Calculated properties

Task: estimate the WC result for ordered Ba0.5Ca0.5MgAu2Sn [C222] (remark: doubtful: it includes the strain energy of another functional's geometry).
Answer: formation energy referenced to the I-4m2 phases of BaMgAu2Sn and CaMgAu2Sn 9.171 meV atom⁻¹